| formula | space group | method | remark | calculated min. direct gap [eV] |
|---|---|---|---|---|
| KTbSiS4 | P21 | r2SCAN+rVV10 | 4f levels left out | 3.19 |